Cs2Tl2Sb [C2/c, #15], 121Sb Mössbauer resonance / r²SCAN+rVV10 / Sb isomer shift relative to InSb: -0.42 mm/s / eQV_zz(Sb): -6.49 mm/s / EFG Vzz (Sb): 14.8 ×10²¹ V/m² / Sb quadrupolar asymmetry parameter ηQ: 0.94
Li2Fe3SbO8 [P63mc, #186], 121Sb Mössbauer resonance / r2SCAN meta-GGA / Sb isomer shift relative to InSb: 7.47 mm/s / eQV_zz(Sb): 0.56 mm/s / EFG Vzz (Sb): -1.28 ×10²¹ V/m² / Sb quadrupolar asymmetry parameter ηQ: 0.57
Ni7AlSb2As2 [I4/mmm, #139], 121Sb Mössbauer resonance / r2SCAN meta-GGA / Sb isomer shift relative to InSb: -0.57 mm/s / eQV_zz(Sb): -1.82 mm/s / EFG Vzz (Sb): 4.14 ×10²¹ V/m² / Sb quadrupolar asymmetry parameter ηQ: 0.00
Sc5Sb2As [Pnma, #62], 121Sb Mössbauer resonance / r2SCAN meta-GGA / Sb isomer shift relative to InSb: 1.86 mm/s / eQV_zz(Sb): 2.26 mm/s / EFG Vzz (Sb): -5.17 ×10²¹ V/m² / Sb quadrupolar asymmetry parameter ηQ: 0.77
Cs2SnSb2S6 [P-3, #147], 121Sb Mössbauer resonance / r²SCAN+rVV10 / Sb isomer shift relative to InSb: -2.99 mm/s / eQV_zz(Sb): 12.72 mm/s / EFG Vzz (Sb): -29.0 ×10²¹ V/m² / Sb quadrupolar asymmetry parameter ηQ: 0.00
Mg3Rh3Sb [R-3m], 121Sb Mössbauer spectrum / r2SCAN meta-GGA / Sb isomer shift relative to InSb: 2.85 mm/s / eQV_zz(Sb): -1.98 mm/s / EFG Vzz (Sb): 4.52 ×10²¹ V/m² / Sb quadrupolar asymmetry parameter ηQ: 0.00
Dy3Cu3Sb4 [I-43d], 121Sb Mössbauer spectrum / r2SCAN meta-GGA / Sb isomer shift relative to InSb: 1.24 mm/s / eQV_zz(Sb): 7.34 mm/s / EFG Vzz (Sb): -16.7 ×10²¹ V/m² / Sb quadrupolar asymmetry parameter ηQ: 0.00